DFT results

Compound  Space group  Functional  Remark  Magnetic moment [μB/formula unit]
Ti₄CrZn₃  P4/mmm, no. 123  r2SCAN  -  0.00
CaMnO₃  Fddd, no. 70  r²SCAN+U  -  0.00
Heusler Co₂TiSn  -  AM05  -  1.95
Pb₂Co₃VF₁₂  R3, no. 146  HSE06  -  0.00
AgCrTe2  R3m  LDA  other calculations of this phase find no net moment  3.02
ZnGaAl₂  P4/mmm, no. 123  r²SCAN+rVV10  -  0.00
MoNi₇  Fm-3m, no. 225  PBEsol  -  1.49
LiMnF₃  R-3c, no. 167  WC  not the ground state  5.00